Calculated properties

Compound, Symmetry, Case, Method, Remark, Highest-frequency Γ mode without LO–TO splitting [1/cm]
CaB4O7, Pmn21, -, r2SCAN, without LO-TO splitting, 1344
Cd2SSe, P-4m2, -, r2SCAN, without LO-TO splitting, 277
Y4Ge2N, I4/mmm, -, PET-OMAD-S (machine-learned potential), without LO-TO splitting, 492
Mo3Rh2Cu3, R32, -, MACE-MPA-0 (machine-learned potential), without LO-TO splitting, 282
Cd4Be3Si3O12Se, P-43n, -, r2SCAN, without LO-TO splitting, 1022
Rb2PtH4, P42/mnm, -, r2SCAN, without LO-TO splitting, 2074
Y2MgCu2, P4/mbm, -, r2SCAN, without LO-TO splitting, 215
Hf2S, P63/mmc, +2.4% strain applied along the [11-20] axis, AM05, without LO-TO splitting, 324
VCr3B2, Fmm2, -, PET-OMat-S (machine-learned potential), without LO-TO splitting, 638
L12 Pt3In, Pm-3m, +3.6% strain applied along the [001] axis, LDA, without LO-TO splitting, 190
Ba2NdRuO6, C2/m, -, r2SCAN, without LO-TO splitting, 758
LuCr4C4, I4/m, -, SevenNet-0 (machine-learned potential), without LO-TO splitting, 678
Ir2Al3, I4/mmm, -, PET-MAD-S 1.6 (machine-learned potential), without LO-TO splitting, 410
Al4(P2S6)3, C2, -, r2SCAN+rVV10, without LO-TO splitting, 638
Rh2In3, P-3m1, at 16 GPa, vdW-DF-cx, without LO-TO splitting, 246
Mg3SSeTe, Cm, -, PBEsol, without LO-TO splitting, 327
SiSe, Cmc21, -, r2SCAN+rVV10, without LO-TO splitting, 528
MoSe3, Imma, -, PET-MAD-S 1.6 (machine-learned potential), without LO-TO splitting, 294
Hf2SnSb3, P-4m2, biaxially strained by +2.25% in the (100) plane, PBEsol, without LO-TO splitting, 200
Sr2AgAl, Amm2, -, MACE-MPA-0 (machine-learned potential), without LO-TO splitting, 223
C18H14O2S2, P-1, -, r2SCAN+D3(BJ), without LO-TO splitting, 3204
BaMgCoF6, C2/c, -, r2SCAN+U, without LO-TO splitting, 524
Cd3S2Se, P63mc, -, r2SCAN, without LO-TO splitting, 291
MoRu3Co2, P-6m2, -, HISS, doubtful; without LO-TO splitting, 296
ZrIrGa5, P4/mmm, -, MACE-MPA-0 (machine-learned potential), without LO-TO splitting, 251
CoAuSn2, P-3m1, -, PET-OMat-S (machine-learned potential), without LO-TO splitting, 209
Ag4P2S7, C2/c, -, r2SCAN, without LO-TO splitting, 571
YZnGa, P63mc, at 12 GPa, PBEsol, without LO-TO splitting, 259
CuNbAl2, P4/mmm, -, r2SCAN, without LO-TO splitting, 379
Mg6CoMnO8, P4/mmm, -, r2SCAN+U, without LO-TO splitting, 615
Ca3La2, R-3m, at 8 GPa, r2SCAN, without LO-TO splitting, 208
ordered In0.5Al2.5N2As, R3, biaxially strained by +0.8% in the (0001) plane, PBEsol, without LO-TO splitting, 781